Crystal  Space group  System  expt.  Functional  Remark  Result
C12H14B2F8N2  P2_1/c  -  -  HSE  -  calculated smallest direct band-gap energy E_g,dir 4.03 eV; calculated band gap in the presence of spin-orbit coupling 4.03 eV
C7H11N3O  P2_1/m  -  -  HSE  -  calculated smallest direct band-gap energy E_g,dir 5.49 eV; calculated band gap in the presence of spin-orbit coupling 5.43 eV
Ag1 F6 Nb1  P-31c  -  -  HSE  -  calculated smallest direct band-gap energy E_g,dir 4.48 eV; calculated band gap in the presence of spin-orbit coupling 4.37 eV; calculated spin-orbit-corrected direct band-gap energy 4.37 eV
WZ GaAs  -  -  GaAs (F-43m): band gap 1.35 eV (direct); GaAs (cubic, F-43m): band gap 1.42 eV (direct)  HSE  -  calculated smallest direct band-gap energy E_g,dir 1.44 eV; calculated band gap in the presence of spin-orbit coupling 1.32 eV
Al6 O12 Sr4 Te1  I-43m  -  -  r²SCAN  -  calculated smallest direct band-gap energy E_g,dir 3.28 eV; calculated band gap in the presence of spin-orbit coupling 3.10 eV
Li2CuPdCl6  P1  -  -  HSE  -  calculated smallest direct band-gap energy E_g,dir 2.04 eV
galena (PbS)  Fm-3m  on the r2SCAN+rVV10 structure  smallest direct gap 0.41 eV (rocksalt, 300 K)  QSGW with the vertex  -  calculated smallest direct band-gap energy E_g,dir 0.98 eV
Ce2 Rb3 Te6 Y1  C2/m  -  -  HSE  -  calculated smallest direct band-gap energy E_g,dir 2.65 eV
As1 Ba2 O6 Sb1  Cc  -  -  HSE  -  calculated smallest direct band-gap energy E_g,dir 3.68 eV; calculated band gap in the presence of spin-orbit coupling 3.66 eV; density 4.71 g/cm³; energy relative to competing phases 50 meV/atom
Rb4HfO4  P-1  -  -  HSE  -  calculated smallest direct band-gap energy E_g,dir 4.17 eV; calculated band gap in the presence of spin-orbit coupling 4.09 eV; calculated spin-orbit-corrected direct band-gap energy 4.17 eV
Ca3 Cu2 Mn2 P4  P-3m1  -  -  HSE  -  calculated smallest direct band-gap energy E_g,dir 0.48 eV
Ir1 Sn1 Te1  P2_1/c  -  -  HSE  -  calculated smallest direct band-gap energy E_g,dir 1.19 eV
K3 Mo1 O6 Sr2  C2/m  -  -  HSE  -  calculated smallest direct band-gap energy E_g,dir 2.00 eV
Ac2 K3 Pr1 Se6  C2/m  -  -  HSE  4f levels left out  calculated smallest direct band-gap energy E_g,dir 3.17 eV; calculated band gap in the presence of spin-orbit coupling 2.88 eV; calculated spin-orbit-corrected direct band-gap energy 3.04 eV
Bi1 Lu1 O3  R3c  -  -  HSE  -  calculated smallest direct band-gap energy E_g,dir 4.45 eV; calculated band gap in the presence of spin-orbit coupling 3.80 eV; calculated spin-orbit-corrected direct band-gap energy 3.93 eV
Hf1 Mo1 Se6 Ta1  P6_3/m  -  -  r2SCAN+rVV10  -  calculated smallest direct band-gap energy E_g,dir 0.50 eV